Calculated properties

* BaMgSi (space group P4/nmm): r2SCAN meta-GGA ε at σ_max in tension 12 %, ideal tensile strength in the [001] direction 2.09 GPa
* HfZr3C4 (space group Pm-3m): r2SCAN meta-GGA ε at σ_max in tension 20 %, [100] ideal tensile strength 31.5 GPa